Formula  Symmetry  Method  Result
Föppl-structure lithium peroxide  -  r²SCAN  cell volume V 63.29 Å³; number of atoms in the cell 8
tetragonal diplatinum silicide  -  HSE06  cell volume V 91.98 Å³; number of atoms in the cell 6; volume per atom 15.33 Å³
YMgCo2  Pmma  PBEsol  cell volume V 140.1 Å³; number of atoms in the cell 8
Gd5Si3  P63/mcm  PET-OMATPES (a learned potential that was trained on r2SCAN), at its own relaxed structure and not DFT's  cell volume V 405.3 Å³; number of formula units Z 2